Compound  Symmetry  Functional  Cell volume (Z = 2) [Å³]
IrPd$_{3}$  P6$_{3}$/mmc, No. 194  DFT (r2SCAN)  118.3